Simulation summary

Calculations on As56Te44 glass with a learned potential yield a density of 5.265 g/cm³, a number density of 32.318 atoms/nm³ and a mean coordination of 2.667.

Calculations on the (11-2) surface plane of CdGeLi3P3 in Cc, monoclinic with r²SCAN yield a surface energy of 0.7 J/m².

With HSE06, we obtain for the Mn-Co-Ni compound Mn4CoNi15 in P4/mmm, tetragonal a density of states within about 0.4 eV of the Fermi level of 0.275 states/eV per atom, a spin polarisation near the Fermi level of -18.32 % and a largest spin moment on one atom of 3.903 μB.

Calculations on MgAg (110) grown on YScO3 (001) with r²SCAN+rVV10 (remark: this method failed a lab check: work of separation) yield a work of separation of 1.56 J/m².

Calculations on a platinum-on-lanthanum antisite in double perovskite La2O6PtZn with r²SCAN with HSE06 band edges (remark: further charges may be stable) yield a transition level above valence band (+1/-1) of 1.46 eV and a transition level below conduction band (+1/-1) of 1.89 eV.

With LAK, we obtain for B1 tantalum monocarbide (under uniaxial strain of +1.5% in the [111] direction) a calculated band gap of 0.0 eV.

With r²SCAN, we obtain for Er3Au3Sb4 in I-43d an electron effective mass of 0.29 electron masses.

With r²SCAN, we obtain for calcium zirconium iridium germanide (Ca2ZrIr4Ge3) in P-4m2, tetragonal a mean Bader charge (Ca) of 1.43 e, a mean Bader charge (Zr) of 1.62 e, a mean Bader charge (Ir) of -1.23 e and a mean Bader charge (Ge) of 0.15 e.

With r²SCAN with HSE06 band edges, we obtain for a vacancy on the silver sublattice in Ag3S4Sb in I-42m, tetragonal (2a site, fractional coordinates 0, 0, 0, growth limit where the defect forms most readily) a formation energy with Fermi level in mid gap of 0.68 eV.

Calculations on C10H4O4Pb in P-1, triclinic with r²SCAN+rVV10 yield an electrons per atom (filled shells, C 2p) of 2.6, a band centre from the valence band top (filled shells, C 2p) of -4.66 eV, an electrons per atom (filled shells, O 2p) of 4.7 and a band centre from the valence band top (filled shells, O 2p) of -3.21 eV.

With r²SCAN, we obtain for BaMnP2S8 in P-3, trigonal a shear modulus of 28.2 GPa, a Young's modulus of 66.9 GPa, a Poisson ratio of 0.19, a density of 3.27 g/cm³, a hydrostatic bulk modulus of 34.8 GPa and a universal anisotropy index of 0.49.

With r²SCAN+rVV10, we obtain for BrCl3PdTl2 in Amm2, orthorhombic a volume of 30 Å³ per atom.

Calculations on Li2TcF6 in P-31m with r²SCAN yield a mean Bader charge (Li) of 0.92 e, a mean Bader charge (Tc) of 2.45 e and a mean Bader charge (F) of -0.72 e.

Calculations on the Pd-Sn compound Pd3Sn in Pmmn, orthorhombic with r²SCAN-L yield a calculated band gap of 0.0 eV.

Calculations on the Pd-Au-Sn compound Pd4AuSn in C2, monoclinic with PET-OMat-S (machine-learned potential) yield an elastic Debye temperature of 216.9 K.

With r²SCAN+rVV10, we obtain for triniobium octachloride in P-3m1, trigonal (remark: without LO-TO splitting) a highest zone-center phonon of 405 cm⁻¹.

Calculations on p-type carriers in guanidinium tribromocadmate in C2/c, monoclinic with HSE06+SOC yield a Seebeck coefficient at 900 K (doping 1e+18 per cm³) of 773 μV/K, a Seebeck coefficient at 900 K (doping 1e+19 per cm³) of 575 μV/K, a Seebeck coefficient at 900 K (doping 1e+20 per cm³) of 376 μV/K and a Seebeck coefficient at 900 K (doping 1e+21 per cm³) of 174 μV/K.

With r²SCAN+rVV10 with HSE06 band edges, we obtain for F on Se's site in Y2Se3 in Fddd (site 32h at 0.12 0.37 0.21, in the growth that favours it most) a formation energy with Fermi level at valence band top (charge +1) of -0.52 eV and a formation energy with Fermi level at valence band top (charge 0) of 1.53 eV.

Calculations on copper germanium telluride in Cm, monoclinic (Cm ordering) with GGA-PBEsol yield a volume of 27 Å³ per atom.

With r²SCAN, we obtain for B2O3-CaO glass (34.2 mol% B2O3, balance CaO) (remark: a learned potential made the glass) a static dielectric constant of 9.237.

Calculations on C10H12I2N2 in P-1, triclinic with r²SCAN+rVV10 yield an electrons per atom (filled shells, C 2p) of 2.8, a band centre from the valence band top (filled shells, C 2p) of -5.26 eV, an electrons per atom (filled shells, H 1s) of 0.6, a band centre from the valence band top (filled shells, H 1s) of -7.13 eV, an electrons per atom (filled shells, N 2p) of 3.9 and a band centre from the valence band top (filled shells, N 2p) of -8.87 eV.

With r²SCAN+rVV10, we obtain for C8H3Cl3N2O2 in P-1, triclinic an electron effective mass of 4.20 electron masses.

With r²SCAN, we obtain for GeI6K2O18 in R-3, rhombohedral a rms displacement along one axis at 298 K (K) of 0.138 Å, a rms displacement along one axis at 298 K (Ge) of 0.089 Å, a rms displacement along one axis at 298 K (I) of 0.091 Å and a rms displacement along one axis at 298 K (O) of 0.121 Å.

Calculations on the Ba-Ir-Sn compound BaIr2Sn4 in Pnma, orthorhombic with r²SCAN yield a field gradient Vzz (Ba) of 6.14 ×10²¹ V/m², a field gradient's asymmetry (Ba) of 0.48, a quadrupole coupling size (Ba) of 35.0 MHz and a highest NQR line (Ba) of 18.2 MHz.